Simulation summary

TaNb2VO10 [Cm] by DFT (PBEsol) => average volume per atom 13.1 Å^3/atom
BaCu2GeS4 [P3121] by DFT (r2SCAN) => in-plane electron effective mass m*_ab 0.30 m_e, conduction-band effective mass along c 0.31 m_e
GeIrS₃ [P2₁/m] by r²SCAN+rVV10 => band center ε_3p − E_F of occupied S states -4.06 eV
HfHTeCl [R3m] by r²SCAN+rVV10 => hull distance 0.0 meV/atom, cohesive energy of the solid 4.42 eV/atom, calculated density 7.23 g cm⁻³, energy of formation including the spin-orbit interaction -1.204 eV/atom
B4C [Cm], on the r2SCAN structure by HLE17 => calculated min. direct gap 3.90 eV; vs experimental value: B4C (icosahedral, R-3m): band gap 2.0 eV
Zn₂LaBa [P4/mmm] by DFT (r2SCAN) => saturation magnetization 0.026 T, Fermi-level spin polarization -5 %
Al₄ZnAs₄S [R3m] by PET-OMat-S (machine-learned potential) => average volume per atom 23.0 Å^3/atom
Cs4HBr3 [Cmmm] by DFT (PBEsol) => formation energy per atom -1.46 eV/atom
Zr₄CaSr₃O₁₂ [Pm] by DFT (r2SCAN) => absorption edge at α = 10 μm⁻¹ 4.827 eV, power reflection coefficient at 589 nm 12.75 %, refractive index at 589 nm 2.111, k at 589 nm 0.000, refractive index at 193 nm 2.470, k at 193 nm 1.080
GaRh₂Fe₃ [Immm] by a learned potential, on a structure that the potential relaxed and DFT didn't => volume after relaxation with a machine-learning interatomic potential instead of DFT 12.82 Å^3/atom, energy of formation ΔE_f from a machine-learned interatomic potential at the geometry optimized with that potential rather than DFT -0.305 eV/atom, ΔE_MLIP vs. competing phases (MLIP-relaxed, not DFT-relaxed) 42 meV/atom
Ag₄Mg₂Ca [I4/mmm] by DFT (PBEsol) => average DOS within approximately ±0.4 eV of the Fermi level 0.363 states/eV per atom
CoRh2Pd [R3m] by DFT (r2SCAN) => number of electrons in occupied 3d states per Co atom 7.6, band center ε_3d − E_F of occupied Co states -2.87 eV, number of electrons in occupied 4d states per Rh atom 8.2, band center ε_4d − E_F of occupied Rh states -2.81 eV, number of electrons in occupied 4d states per Pd atom 9.3, band center ε_4d − E_F of occupied Pd states -2.92 eV
Ba2Ag2Zn15 [R-3m] by DFT (r2SCAN) => PDOS(E_F) of barium 5d orbitals per eV per atom of Ba 0.98, PDOS(E_F) of silver 4d orbitals per eV per atom of Ag 0.042, PDOS(E_F) of zinc 3d orbitals per eV per atom of Zn 0.008
C₁₂H₁₈Cl₂N₂PdS [P1̄] by r²SCAN+rVV10 => hull distance 198 meV/atom, cohesive energy of the solid 4.44 eV/atom, calculated density 1.86 g cm⁻³
In₃AgCs₂F₁₂ [R3̄m] by G₀W₀@r²SCAN => quasi-particle gap from single-shot GW 5.81 eV
PuTl₄O₅ [I4/m] by DFT (r2SCAN) => effective mass of electrons 5.80 m_e